TPSS run on α-Ta2C (space group P-3m1) finished: unit cell volume = 41.52 Å³, number of atoms in the cell = 3
PBEsol run on B2Al3As4Sb (space group Cm) finished: unit cell volume = 403.5 Å³, number of atoms in the cell = 20
r2SCAN run on La-Y-Sc compound LaYSc6 (space group P-6m2) finished: unit-cell volume = 220.2 Å³, number of formula units Z = 1, volume per atom = 27.53 Å³
r²SCAN+rVV10 run on half-Heusler ZrPdSn finished: unit-cell volume = 254.4 Å³, number of formula units Z = 4